Computed values

Formula & Space group & Functional & Splitting of the top two valence bands [eV] \\
\hline
Cd2SiS4 & I-42m & r2SCAN+rVV10 & 0.49 \\
MgDyKBr₆ & P-31c & r2SCAN+rVV10 & 0.00 \\
GaBF4 & Pnma & r²SCAN & 0.00 \\
RbNaLiAs & R3m & r2SCAN+rVV10 & 0.00 \\
columbite-type cadmium metavanadate & - & r²SCAN & 0.00 \\
BaGeV₂O₈ & P-3 & r²SCAN & 0.00 \\
Ac₂CsF₇ & Cmmm & r²SCAN & 0.02 \\
V₉O₂₅P & I-4 & r²SCAN & 0.00 \\
Sn₂BaO₃ & Pnn2 & r²SCAN & 0.61 \\
KAuBrCl2 & C2/m & r2SCAN+rVV10 & 0.00 \\
Cu₂AgCsS₂ & C2/m & r2SCAN+rVV10 & 0.06 \\
HgCa₂As₂ & Cmc2₁ & r2SCAN+rVV10 & 0.10 \\
B₃S₃Br₃ & P2₁/c & r2SCAN+rVV10 & 0.00 \\
C₁₅H₁₁IO₂S & P-1 & r2SCAN+rVV10 & 0.01 \\
Au₃FrSe₂ & P-3m1 & r2SCAN+rVV10 & 0.00 \\
AlCa₃Sb₃ & Cmce & r2SCAN+rVV10 & 0.00 \\